Simulation summary

Compound	Space group	System	Functional	Remark	Result
tetragonal SnNi9Cr2	No. 123	-	r²SCAN	-	single-crystal elastic constant C11 255 GPa; single-crystal elastic constant C12 158 GPa; single-crystal elastic constant C13 160 GPa; single-crystal elastic constant C33 249 GPa; single-crystal elastic constant C44 128 GPa; single-crystal elastic constant C66 131 GPa
trigonal SnTiZrS6	No. 156	ε_[11-20] = +2%, uniaxial	rVV10	doubtful: the cells may differ in a second way, such as a distortion that only some of them made, so their differences needn't come from the stated change	min. optical phonon freq. at Γ (imag. as negative) -42.45 cm^-1
CaMg2F6	C2/m	electrons	HSE06 + spin-orbit coupling	-	thermoelectric power at room temperature and a carrier density of 1e+18 cm⁻³ -424 μV K⁻¹; thermoelectric power at room temperature and a carrier density of 1e+19 cm⁻³ -231 μV K⁻¹; thermoelectric power at room temperature and a carrier density of 1e+20 cm⁻³ -78 μV K⁻¹
Cs2HfI6	Fm-3m	-	HSE06	-	theoretical E_g 3.03 eV
SrCo2Al3	Cmcm	-	r²SCAN	-	theoretical E_g 0.00 eV
trigonal Yb3P2S8	No. 164	-	r2SCAN+rVV10	-	volume 26.5 Å³/atom
C12H10BrNO	P-1	-	r2SCAN+rVV10	-	N quadrupolar coupling magnitude 3.79 MHz; highest ν_NQR(N) 3.00 MHz; V_zz at the Br nucleus 74.1 ×10²¹ V/m²; electric field gradient asymmetry η at the bromine nucleus 0.05; Br quadrupolar coupling magnitude 553 MHz; highest ν_NQR(Br) 277 MHz
rhombohedral Al6ZnPdSr2	No. 148	-	r²SCAN	-	average Bader charge of Sr 1.32 e; average Bader charge of Pd -3.32 e; average Bader charge of Zn -1.04 e; average Bader charge of Al 0.29 e
tetragonal InRh2Mn	No. 123	-2% (001) biaxial strain	SevenNet-0 (machine-learned potential)	-	volume 15.5 Å³/atom
Pm-3m ZrRu(111) on P4/mmm TiAl(110)	-	-	r2SCAN+rVV10	-	W_sep 3.97 J/m2; shortest nearest-neighbour distance across the interface 2.28 Å; work function difference (ZrRu minus TiAl) -0.04 eV
CuBSSe	Cc	-	PET-OMAD-S (machine-learned potential)	-	volume 15.1 Å³/atom
rhombohedral GaNi6Ca3B2	No. 166	-	r²SCAN	-	modulus of rigidity 52.9 GPa; tensile modulus 136 GPa; Poisson's coefficient ν 0.29; crystallographic density D_x 5.72 g/cm³; bulk modulus 109 GPa; A_U 0.31